First-principles data

r2SCAN run on ordered Ga0.75Al0.25P [P-4m2], ε_biax = -1.5% in the (001) plane finished: relative change in the (001) interplanar spacing = 1.314 %
PBEsol run on Ag8Ta [I4/mmm], ε_biax = +0.8% in the (001) plane finished: relative change in the (001) interplanar spacing = -1.364 %